Computed values

crystal  symmetry  method  remark  E_form [eV per atom]  observed
InAlS3  #9  HSE06+D3  -  -0.9  -
Rb2ThF6  #189  HSE  -  -3.7  -
TiTaH  #3  r²SCAN  -  -0.2  -
Sn4S2SeTe  #6  r²SCAN  doubtful: it includes the strain energy of another functional's geometry  -0.4  -
LuNiH3  #63  r²SCAN  -  -0.5  -
Co3Ni2RuP3  #38  LDA  -  -0.6  -
Sr3Fe2SiO8  #26  r2SCAN+U  -  -2.7  -
NbRu2Ti  #225  PET-OMAD-S (machine-learned potential)  -  -0.5  -
NiSnF4  #43  r2SCAN+U  -  -2.2  -
vacancy-ordered double perovskite rubidium hexachlorostannate  #225  r²SCAN  -  -1.7  formation enthalpy = -1529 kJ/mol, or -1.761 eV/atom (single crystal, 298 K)
Nb2Rh4ZnGa  #123  r²SCAN  -  -0.6  -
PbAl2S4  I422  GGA-PBEsol  -  -0.9  -